DFT results

r2SCAN+rVV10 run on SnS2 on BiTeI finished: interfacial binding energy (Eb) = 11.15 meV Å⁻², van der Waals gap = 3.539 Å
r2SCAN+rVV10 run on vertical PbBi2Te4/HfNBr heterostructure of monolayers finished: interfacial binding energy (Eb) = 13.2 meV Å⁻², van der Waals gap = 3.61 Å, interfacial dipole step ΔV = 0.0890 eV
r2SCAN+rVV10 run on WSTe on WSe2 finished: interfacial binding energy (Eb) = 18.1 meV Å⁻², van der Waals gap = 3.74 Å, interfacial dipole step ΔV = -0.0812 eV